Simulation summary

* CsThAu4 (space group P6/mmm): r2SCAN cell volume V (6 atoms) 175.0 Å³, volume per atom 29.17 Å³
* Cs2SiBr6 (space group Fm-3m): r2SCAN+rVV10 unit cell volume (36 atoms) 1179 Å³
* Y2TiIrSi2 (space group P-4m2): PBEsol unit cell volume 112.8 Å³, number of formula units Z 1, volume per atom 18.80 Å³
* Ti5Al (space group Cmmm): PBEsol unit cell volume (Z = 2) 196.0 Å³
* cristobalite-type germania (space group P41212): PBEsol cell volume (12 atoms) 178.5 Å³
* PbCrF6 (space group R-3): PBEsol volume of the unit cell (hexagonal axes, 24 atoms) 365.5 Å³
* AgTlGeF6 (space group P312): SevenNet-0 (machine-learned potential) conventional cell volume 172.0 Å³, number of atoms in the cell 9
* Zr4Ta4Se3S (space group I4mm): vdW-DF3-opt2 unit cell volume 464.9 Å³, number of formula units Z 2
* molybdenum (Mo): PW91 cell volume V (2 atoms) 31.55 Å³, volume per atom 15.78 Å³
* TlCdRhI6 (space group P312): PET-MAD-S 1.6 (machine-learned potential) cell volume (9 atoms) 358.2 Å³
* BaCu2Cd(CN)6 (space group P1): r2SCAN unit cell volume (Z = 1) 322.4 Å³, volume per atom 20.15 Å³
* Zr2GeN4 (space group Imma): r2SCAN cell volume V 698.3 Å³, number of atoms in the cell 56, volume per atom 12.47 Å³
* Ba2GaTaO6 (space group P4/mmm): SCAN+rVV10 conventional cell volume 131.5 Å³, number of atoms in the cell 10
* TiPt2Al5 (space group P2/m): MACE-MPA-0 (machine-learned potential) unit-cell volume (8 atoms) 120.6 Å³
* Hf3Si (space group I4/mmm): vdW-DF-cx unit cell volume 153.4 Å³, number of formula units Z 2, volume per atom 19.17 Å³
* HfZrTi2O8 (space group Amm2): PBEsol unit cell volume 248.3 Å³, number of formula units Z 2
* YPdMgGe2 (space group I-4m2): MACE-MPA-0 (machine-learned potential) unit-cell volume 190.9 Å³, number of atoms in the cell 10
* platinum (Pt): PBEsol cell volume V (4 atoms) 60.14 Å³
* MgAuZn (space group Pnma): r2SCAN conventional cell volume (12 atoms) 211.3 Å³, volume per atom 17.61 Å³
* Ba5Ga2Bi (space group I4/mcm): r2SCAN conventional cell volume 1329 Å³, number of atoms in the cell 32
* TiSnTe4 (space group P2221): SOGGA conventional cell volume 346.1 Å³, number of atoms in the cell 12
* TiW5Al2 (space group P-4m2): EAM (force field) cell volume 135.9 Å³, number of atoms in the cell 8
* K2PdCdHgCl8 (space group Cm): MACE-MPA-0 (machine-learned potential) unit cell volume 763.8 Å³, number of atoms in the cell 26, volume per atom 29.38 Å³
* AgAuSn8 (space group C222): PET-OMat-S (machine-learned potential) cell volume (Z = 2) 530.0 Å³
* TaTi3CN3 (space group P-6m2): SevenNet-0 (machine-learned potential) unit-cell volume 94.45 Å³, number of atoms in the cell 8
* TiW5Sb2 (space group P-4m2): MACE-MPA-0 (machine-learned potential) unit-cell volume 134.9 Å³, number of atoms in the cell 8
* Hf2NbGa (space group P4/mmm): PBEsol unit-cell volume (Z = 1) 74.21 Å³
* RbCu2I2Br (space group P21/m): r2SCAN+rVV10 unit cell volume (Z = 2) 368.2 Å³
* bismuth(III) selenide (Bi2Se3) (space group P21/m): GFN1-xTB (tight binding) volume of the conventional unit cell 276.7 Å³, number of atoms in the cell 10
* TiSnGe4O12 (space group C2): vdW-DF-C09 cell volume V (36 atoms) 476.1 Å³
* HgTl2PbCl4 (space group C2/m): PBEsol volume of the conventional unit cell 471.5 Å³, number of atoms in the cell 16
* Ba2AuCu (space group R3m): r2SCAN+D4 volume of the conventional unit cell (hexagonal axes, Z = 3) 453.3 Å³